CuRhO2 [C2/m, #12]
functional: PET-OMAD-S (machine-learned potential)
incompressibility: 178 GPa

Li2Sn5 [P4/mbm, #127], compare: mixture
functional: RPBE against the same mixture
RPBE formation energy with respect to the mixture of competing phases: 20 meV atom⁻¹